Calculated properties

| crystal | symmetry | theory | result |
|---|---|---|---|
| LaYO3 | R-3 | mBEEF | volume of the conventional unit cell (hexagonal axes) 481.4 Å³; number of atoms in the cell 30 |
| MoRuIrSi3 | Pmm2 | BEEF-vdW | volume of the unit cell 96.56 Å³; number of formula units Z 1 |
| cubic perovskite SrGeO3 | - | hybrid DFT (HSE06) | unit cell volume (Z = 1) 54.75 Å³ |
| 1:2 ordered perovskite Ba3CaTa2O9 | - | MACE-MPA-0 (machine-learned potential) | volume of the conventional unit cell 227.5 Å³; number of formula units Z 1; volume per atom 15.17 Å³ |
| Ca2FeO2F2 | I4/mmm | hybrid DFT (HSE06) | unit cell volume (14 atoms) 183.1 Å³; volume per atom 13.08 Å³ |
| Li3BrI2 | Imm2 | PET-OMat-S (machine-learned potential) | conventional cell volume 367.1 Å³; number of formula units Z 2 |
| FeSi-type RuSi | P213 | hybrid DFT (HSE06) | volume of the unit cell (Z = 4) 102.7 Å³; volume per atom 12.84 Å³ |
| TlGaPAs | Pmm2 | DFT (PBE) | conventional cell volume (4 atoms) 103.9 Å³; volume per atom 25.98 Å³ |